Computed values

With HSE, we obtain for Sn₂Al₄FeSc₂ (space group I4/mmm) a unit cell volume of 337.1 Å³ and a number of atoms in the cell of 18. With CHGNet 0.3.0 (machine-learned potential), we obtain for beta-SnTe a volume of the conventional unit cell of 264.2 Å³ and a number of formula units Z of 4.